r2SCAN run on Mg2IrZn3 in R-3m finished: spectral reflectance R(λ) at 450 nm = 50 %, spectral reflectance R(λ) at 550 nm = 53 %, spectral reflectance R(λ) at 633 nm = 54 %, spectral reflectance R(λ) at 650 nm = 54 %